Compound & Symmetry & Method & Result \\
\hline
Pd4AuIn & C2/m & r2SCAN & volume of the unit cell (12 atoms) 192.4 Å³ \\
InAl2B2As5 & R3m & LDA & cell volume V (hexagonal axes) 587.5 Å³; number of formula units Z 3 \\
Fe2GaVO6 & R3 & HSE06 & volume of the conventional unit cell (hexagonal axes) 300.0 Å³; number of atoms in the cell 30 \\
Ca2NiPtGa & Imm2 & r2SCAN & volume of the conventional unit cell (10 atoms) 201.2 Å³; volume per atom 20.12 Å³ \\
NaLiSeO4 & I-4 & HSE06 & unit cell volume (14 atoms) 210.6 Å³ \\
Rb3AlC8Cl6 & P1 & r2SCAN+rVV10 & cell volume 1545 Å³; number of atoms in the cell 72; volume per atom 21.46 Å³ \\
silver(III) oxide (Ag2O3) & Fdd2 & PET-MAD-S 1.6 (machine-learned potential) & conventional cell volume 495.2 Å³; number of atoms in the cell 40 \\
W2MoO9 & Cmmm & PET-MAD-S 1.6 (machine-learned potential) & unit-cell volume (Z = 2) 357.5 Å³; volume per atom 14.90 Å³ \\
Li2TaSbO6 & R3 & r2SCAN & volume of the unit cell (hexagonal axes, Z = 3) 311.4 Å³ \\
rock-salt silver bromide & - & WC & unit cell volume 182.6 Å³; number of atoms in the cell 8 \\
Ca3TlCd2 & P-3m1 & PET-OMAD-S (machine-learned potential) & volume of the unit cell 162.7 Å³; number of formula units Z 1 \\
O3-sodium cobalt oxide & R-3m & MACE-MPA-0+D3(BJ) (machine-learned potential) & volume of the unit cell (hexagonal axes, 12 atoms) 115.4 Å³ \\